Calculated properties

With RPBE, we obtain for B2 PdAl (Pm-3m) a unit cell volume (2 atoms) of 29.74 Å³ and a volume per atom of 14.87 Å³.
With r²SCAN, we obtain for ZnRb2CsH5 (I4/mcm) a unit cell volume (36 atoms) of 749.5 Å³.